First-principles data

When the (021) surface of La6Sn3O2 (space group Cmmm) is calculated with r2SCAN meta-GGA, the surface energy σ is 0.7 J/m2.

When a monoclinic ZrTiC(001) slab (space group C2/m) (10.8 Å thick) is calculated with r2SCAN meta-GGA, the surface energy σ is 2.4 J/m2.

We ran r2SCAN meta-GGA on a hexagonal Ru3B2(0001) slab (space group P-62m) and found that its surface energy σ is 2.6 J/m2.

We ran HSE06 hybrid DFT on a (110) slab of tetragonal AgAlO2 (silver aluminium oxide) (space group I-42d) (7.0 Å thick) and found that its surface energy σ is 1.3 J/m2.

We ran r2SCAN meta-GGA on a tetragonal ordered LiIn0.5Al0.5S2(110) slab (space group I-4) and found that its surface energy σ is 0.6 J/m2.

We ran r2SCAN meta-GGA on a hexagonal BaAg4Zn(10-11) slab (space group P-6m2) and found that its surface energy σ is 0.8 J/m2.

We ran r2SCAN+rVV10 on a monoclinic K2PbSnBr2Cl4(001) slab (space group P2_1/m) and found that its surface energy σ is 0.1 J/m2.

When an orthorhombic Y2AlGe3(100) slab (space group Pnma) (top layer half a plane of Y, then half a plane of Ge, half a plane of Y and Ge) is calculated with r2SCAN meta-GGA, the surface energy σ is 0.9 J/m2.

When a (001) slab of monoclinic VP2 (vanadium diphosphide) (space group C2/m) (top layer P, then V) is calculated with r2SCAN meta-GGA, the surface energy σ is 1.8 J/m2.

We ran r2SCAN meta-GGA on a monoclinic TaV5C3(310) slab (space group C2/m) and found that its surface energy σ is 2.8 J/m2.

When the (21-30) surface of HfMoN2 (space group P-6m2) is calculated with r2SCAN meta-GGA, the surface energy σ is 2.3 J/m2.

We ran r2SCAN meta-GGA on a hexagonal Co5Si3(10-12) slab (space group P6_3/mcm) and found that its surface energy σ is 1.7 J/m2.

We ran SCAN+rVV10 on a monoclinic RhAsP(110) slab (space group P2_1/c) (8.0 Å thick) (remark: doubtful: it includes the strain energy of another functional's geometry) and found that its surface energy σ is 1.8 J/m2.

We ran HSEsol on a tetragonal MgHf2Ir3(101) slab (space group P4/mmm) (12.0 Å thick) (remark: doubtful: it includes the strain energy of another functional's geometry) and found that its surface energy σ is 2.5 J/m2.

When a rhombohedral NiSc7Cl12(11-20) slab (space group R-3) (top layer Cl, then Cl and Cl) is calculated with r2SCAN meta-GGA, the surface energy σ is 0.2 J/m2.

When an orthorhombic Ti3GaO(131) slab (space group Cmcm) is calculated with r2SCAN meta-GGA, the surface energy σ is 1.9 J/m2.